Calculations on the (110) face of Co2ZrY (P4/mmm, #123) (d_slab = 4.5 Å) with PBEsol+DMFT yield an electronic specific-heat coefficient γ of 14.524 mJ/(mol K²).
With PBEsol+DMFT, we obtain for Ga2Ti2Y (I4/mmm, #139) an electronic specific-heat coefficient γ of 26.830 mJ/(mol K²).
Calculations on NbWCd2N4 (P-6m2, #187) with PBEsol+DMFT yield an electronic specific-heat coefficient γ of 10.584 mJ/(mol K²).
With PBEsol+DMFT, we obtain for Ga2Co4Y2La (C2/m, #12) ([001] axis strained uniaxially by +2.25%) an electronic specific-heat coefficient γ of 39.231 mJ/(mol K²).